Calculations on C$_8$H$_{10}$N$_4$NiO$_6$S$_2$ (P$\bar{1}$) with r²SCAN+rVV10 yield a valence band edge splitting ΔE$_v$ between spin channels of 0.06 eV and a spin splitting between the conduction band edges of 0.79 eV.